[r²SCAN with HSE06 band edges] M'-LuTaO₄, nitrogen on the oxygen site, 4g site at (0.27, 0.43, -0.0), under growth conditions most favorable to the defect (remark: further charges may be stable): E_form at the VBM (q = +3) = -2.81 eV, E_form at the VBM (q = +2) = -1.25 eV, E_form at the VBM (q = +1) = 0.63 eV, E_form at the VBM (q = 0) = 2.39 eV, E_form at the VBM (q = -1) = 4.29 eV
[r²SCAN+rVV10 with HSE06 band edges] Ba₂TiS₄ (Pnma, no. 62), holmium on the barium site, Wyckoff position 4c at (0.02, 0.25, 0.17), growth conditions giving the defect its lowest formation energy (remark: further charges may be stable): E_form at the VBM (q = +1) = -0.55 eV, E_form at the VBM (q = 0) = 1.93 eV, E_form at the VBM (q = -1) = 5.21 eV
[r²SCAN with HSE06 band edges] rhombohedral Ca3SiO5 (R3m), La on Ca's site, site 9b at 0.17 0.83 0.78, in the growth that favours it most (remark: further charges may be stable; The perfect crystal gains by a distortion that a defect or a carrier set off in another calculation, so it is probably unstable at 0 K, and these numbers are for the undistorted form): E_form at the VBM (q = +1) = -3.01 eV, E_form at the VBM (q = -1) = 6.46 eV
[r²SCAN with HSE06 band edges] Ag2MgSnS4 (P-42m), Mg on Sn's site, in the growth that favours it most (remark: further charges may be stable): E_form at the VBM (q = -1) = 2.27 eV, E_form at the VBM (q = -2) = 3.32 eV